{"compound": "Mg₂MnPuO₆", "space_group": "#146", "method": "DFT-HSE06", "calculated least direct gap [eV]": 2.61}
{"compound": "C₈H₆N₂O₅W", "space_group": "#2", "method": "r²SCAN+rVV10", "calculated least direct gap [eV]": 2.94, "calculated band gap with spin-orbit coupling [eV]": 2.87}
{"compound": "Ga₂PaCl₈", "space_group": "#12", "method": "DFT-HSE06", "calculated least direct gap [eV]": 3.07}
{"compound": "Ba₃Fe₃N₅", "space_group": "#2", "method": "DFT-HSE06", "calculated least direct gap [eV]": 0.44}
{"compound": "Rb₃GaS₃", "space_group": "#12", "method": "DFT-HSE06", "calculated least direct gap [eV]": 3.73, "calculated band gap with spin-orbit coupling [eV]": 3.70}
{"compound": "La₇OsBr₁₂", "space_group": "#148", "method": "DFT-HSE06", "calculated least direct gap [eV]": 0.42, "calculated band gap with spin-orbit coupling [eV]": 0.34}
{"compound": "Na2SrMnCl6", "space_group": "R3", "method": "DFT-HSE06", "calculated least direct gap [eV]": 5.82}
{"compound": "triclinic hilgardite (Ca₂B₅O₉Cl·H₂O)", "space_group": "#1", "method": "DFT-HSE06", "calculated least direct gap [eV]": 7.07, "calculated band gap with spin-orbit coupling [eV]": 6.92}
{"compound": "Ca₂ScPaS₆", "space_group": "#14", "method": "DFT-r2SCAN", "calculated least direct gap [eV]": 2.17, "calculated band gap with spin-orbit coupling [eV]": 2.01}
{"compound": "B1 rubidium fluoride", "system": "structure from r2SCAN relaxation", "expt.": "band gap 10.0 eV (cubic NaCl)", "method": "HSE06 with spin-orbit coupling", "calculated least direct gap [eV]": 7.75}
{"compound": "AcWO₄F", "space_group": "#12", "method": "DFT-HSE06", "calculated least direct gap [eV]": 6.27, "calculated band gap with spin-orbit coupling [eV]": 6.16, "calculated least direct gap with spin-orbit coupling [eV]": 6.26}
{"compound": "SnC5ONH4SCl", "space_group": "P-1", "method": "DFT-HSE06", "calculated least direct gap [eV]": 3.42, "calculated band gap with spin-orbit coupling [eV]": 3.33, "calculated least direct gap with spin-orbit coupling [eV]": 3.42}